Simulation summary

| formula | space group | method | temperature derivative of thermal pressure in the a direction at 300 K [MPa/K] | b-axis thermal pressure coefficient at 300 K [MPa/K] | temperature derivative of thermal pressure in the c direction at 300 K [MPa/K] |
|---|---|---|---|---|---|
| tetragonal yttrium tetraboride (YB4) | P4/mbm, No. 127 | r2SCAN meta-GGA | 2.8 | 2.8 | 3.1 |